formula	symmetry	system	method	remark	result
gallium nitride/In0.375Ga0.625N heterojunction grown on In0.1875Ga0.8125N(10−10)	-	-	HSE06 with spin–orbit coupling	-	conduction band offset of the second layer with respect to the first layer -0.709 eV; calculated band gap of the first layer 2.856 eV; calculated band gap of the second layer 1.963 eV
AlTbSr2Se5	Cmc21	F(Se) center, Wyck. 4a, frac. coords. 0 0.5 0.91, most defect-favoring growth limit	r2SCAN+rVV10 with HSE06 band edges	-	formation energy with the Fermi level at midgap 0.44 eV
Mg2SnF6	P-31m	-	r²SCAN	-	Mg phonon band center 350 1/cm; Sn phonon band center 96 1/cm; F phonon band center 264 1/cm
Mg3K2S4	P2/c	-	r2SCAN+rVV10 shifted to the HSE06 gap	-	static refractive index n(0) 1.92; optical permittivity ε_opt 3.68; index of refraction n for 589 nm light 1.98; long-wavelength Δn 0.009; double refraction for 589 nm light 0.010; Abbe number (νd) 23
cubic zinc sulfide (110) deposited on orthorhombic Cs2Se3 (010)	-	-	r2SCAN+rVV10 with HSE06 band edges	-	valence band offset of the film with respect to the substrate -2.48 eV; conduction band offset of the film with respect to the substrate -0.719 eV
Ba4PN	P2/m	-	r2SCAN+rVV10	-	distance between the nearest barium and nitrogen atoms 2.77 Å; distance between the nearest barium and phosphorus atoms 3.09 Å
a-Zn0.66Si0.26W0.08O1.42	-	-	r2SCAN+rVV10	a learned potential made the glass; this method failed its lab check; its conductivities tend to be low	κAF(100 K) 0.374 W m⁻¹ K⁻¹; κAF(150 K) 0.470 W m⁻¹ K⁻¹; κAF(200 K) 0.531 W m⁻¹ K⁻¹; κAF(250 K) 0.573 W m⁻¹ K⁻¹; κAF(400 K) 0.644 W m⁻¹ K⁻¹; κAF(500 K) 0.668 W m⁻¹ K⁻¹
Ia-3 Gd2O3(110) on Cmcm CaPtO3(110)	-	-	r2SCAN+rVV10 with HSE06 band edges	4f levels left out	valence band offset of the film with respect to the substrate -1.14 eV; conduction band offset of the film with respect to the substrate 1.15 eV
CsNaSn2Sb2	P-3m1	-	GGA-PBEsol	doubtful	lowest zone-centre optic mode frequency (negative when imaginary) -34.82 1/cm
IrMg2Ca8	C2/m	-	r²SCAN	-	stiffness matrix element C46 4.7 GPa
In3Pt2	P-3m1	(0001) surface plane, 5.5-Å-thick slab	v2-sregTM	doubtful	work function 4.3 eV
Ag2GeSe2S	Cmc21	-	AMSET without the carriers' screening of phonons (r2SCAN's bands fitted to HSE06's, with spin-orbit coupling)	-	polar optical phonon (POP) fraction of intrinsic hole scattering at 600 K 87 %; p-type power factor anisotropy at 600 K (AMSET, best-axis peak over worst-axis value at the same doping) 2.5; maximum p-type power factor along the best axis at 600 K from AMSET 9.5 μW/(cm K²); AMSET-predicted p-type electrical conductivity at a carrier density of 10¹⁹ cm⁻³ and T = 600 K 14 S/cm; AMSET carrier mobility at a p-type doping level of 10¹⁹ cm⁻³ and T = 600 K 8 cm² V⁻¹ s⁻¹
Sc2CsF7	Cmmm	-	r²SCAN	-	reciprocal of the direction-averaged inverse hole effective mass 2.747 m_0
Np2ErBa3O9	Cm	-	HSE	4f levels left out	calculated band gap 2.5 eV
Ca2Ta2O7 (calcium pyrotantalate)	C2/m	-	r²SCAN	-	convex hull distance ΔE_hull 58 meV per atom; cohesion energy 6.90 eV atom⁻¹; mass per unit volume 5.22 g/cm3; formation energy E_f calculated with spin–orbit coupling (SOC) -3.268 eV atom⁻¹
FeV10	C2/m	-	r²SCAN	-	V–V nearest-neighbor distance 2.49 Å; distance between the nearest vanadium and iron atoms 2.51 Å
Al2Ga3P3S3	Pmm2	Ga(Al) center	DD-RSH-CAM	-	(0/+) CTL above the VBM 0.15 eV; (0/+) CTL below the CBM 2.81 eV
SnRh2Mg4Si	P-6m2	-	r²SCAN	-	L* value 78; a* (CIELAB colour) 0.00; b* (CIELAB color) 9; C* (CIELAB color) 9
Sc3MnAl3Ge2	P-62m	-	r²SCAN	-	Sc 3d contribution to N(EF) in states per eV per Sc atom 0.63; Mn 3d contribution to N(EF) in states per eV per Mn atom 1.11; Al 3p contribution to N(EF) in states per eV per Al atom 0.15; Ge 4s contribution to N(EF) in states per eV per Ge atom 0.011; Ge 4p contribution to N(EF) in states per eV per Ge atom 0.20
Ba4BiAsO	Cmcm	-	r2SCAN+rVV10	-	convex hull distance ΔE_hull 19 meV per atom; cohesion energy 4.23 eV atom⁻¹; mass per unit volume 5.78 g/cm3; formation energy E_f calculated with spin–orbit coupling (SOC) -1.747 eV atom⁻¹
La5PdZn4	P4/mmm	-	r²SCAN	-	ħω_p (intraband, unscreened) 3.76 eV; smallest principal Drude plasma energy ħω_p 3.03 eV; position of the lowest plasmon resonance 11.55 eV; plasmonic FOM (−Re ε/Im ε) at 633 nm 0.19; opaque-surface solar absorptance α_sol 38 %; visible transmittance T_vis at a film thickness of 10 nm 23 %
RbGe3NbO9	P-6c2	-	r²SCAN	signs depend on the cell's orientation	bare electronic contribution to r22 -0.07 pm/V
KRb3F4	Pm-3m	-	r²SCAN	-	conduction-band density-of-states effective mass 0.50 m_0; CB effective density of states at 300 K 8.8e+18 per cm³; gap to the next-higher conduction band 1.56 eV; effective mass (holes) 3.3 m_0; hole density-of-states effective mass 17 m_0; effective density of states in the valence band at 300 K 1.8e+21 per cm³
In4YSrO8	R3m	-	r²SCAN	-	reflection dip wavelength λ_dip 560 nm; dip reflectivity R_dip 4 %
AlLiK2P2	Ibam	P(i) center, under the most favorable growth conditions for the defect	r2SCAN with HSE06 band edges	-	formation energy with the Fermi level at midgap 1.97 eV
Ba2SrMgTa2O9	P-3m1	(01-12) surface	r²SCAN	-	E_vac − E_VBM 5.6 eV
Cd4HgTe5	R3m	-	r²SCAN	without LO-TO splitting	top zone-centre optical mode 157 1/cm
Hf4SiC2	Cmcm	-	r²SCAN	-	electric field gradient Vzz at Si -1.01 ×10²¹ V/m²; quadrupole asymmetry parameter for silicon 0.54; electric field gradient Vzz at C -0.62 ×10²¹ V/m²; quadrupole asymmetry parameter for carbon 0.10
V4ZnC3	P63/mmc	-	r²SCAN	-	ρλ along the worst axis 63.1 ×10⁻¹⁶ Ω m²
FeZnMg30O32	P4/mmm	-	HSE	-	calculated band gap 3.7 eV
Ag2CuLiCl4	Pmm2	-	r²SCAN	-	atomic volume 23 Å³ per atom
Sn2Pd2Sc	Pmmn	(001) surface plane, Pd-terminated, with 2 Sn beneath	r²SCAN	-	work function 4.4 eV